Computed values

r²SCAN+SOC gives VS2 in R-3m an orbital moments (spins along c, V) of -0.013 μB and an orbital moments (spins along a, V) of -0.019 μB.
r²SCAN+SOC predicts that TiV2Se4 in Fdd2 has an orbital moments (spins along a, V) of -0.018 μB and an orbital moments (spins along c, V) of -0.014 μB.
r²SCAN+SOC gives tetragonal Hf2CoRh in P4/mmm an orbital moments (spins along c, Hf) of -0.007 μB, an orbital moments (spins along c, Co) of 0.069 μB, an orbital moments (spins along a, Hf) of -0.004 μB and an orbital moments (spins along a, Co) of 0.073 μB.
r²SCAN+SOC gives tetragonal Fe2Rh3Pd in P4/mmm an orbital moments (spins along c, Pd) of 0.047 μB and an orbital moments (spins along a, Pd) of 0.040 μB.
r²SCAN+SOC gives K4PtO4 in C2/m an orbital moments (spins along [−0.25 −0.53 1], Pt) of 0.208 μB, an orbital moments (spins along [−0.25 −0.53 1], O) of 0.029 μB, an orbital moments (spins along [−0.96 1 −0.29], Pt) of 0.221 μB and an orbital moments (spins along [−0.96 1 −0.29], O) of 0.032 μB.
r²SCAN+SOC gives tetragonal V2RhPt9 in P4/mmm an orbital moments (spins along c, V) of 0.037 μB and an orbital moments (spins along a, V) of 0.041 μB.
r²SCAN+SOC gives cubic Mn2CoAl in F-43m an orbital moments (spins along a, Co) of 0.044 μB and an orbital moments (spins along a, Al) of -0.002 μB.
r²SCAN+SOC predicts that monoclinic Sr2BiFeO6 in P21/c has an orbital moments (spins along b, Fe) of 0.013 μB.
r²SCAN+SOC predicts that orthorhombic CrCo5Ir6 in Immm has an orbital moments (spins along b, Cr) of 0.022 μB and an orbital moments (spins along c, Cr) of 0.057 μB.
r²SCAN+SOC gives monoclinic MnSbTe4 in C2/m an orbital moments (spins along [0.56 0 1], Mn) of 0.064 μB and an orbital moments (spins along b, Mn) of 0.057 μB.
r²SCAN+SOC predicts that Co2Ni9Ir in P4/mmm has an orbital moments (spins along c, Co) of 0.072 μB and an orbital moments (spins along a, Co) of 0.075 μB.
r²SCAN+SOC gives Fe2CoCuN in P4/mmm an orbital moments (spins along c, Fe) of 0.069 μB, an orbital moments (spins along c, Co) of 0.085 μB, an orbital moments (spins along c, N) of 0.003 μB and an orbital moments (spins along a, Co) of 0.067 μB.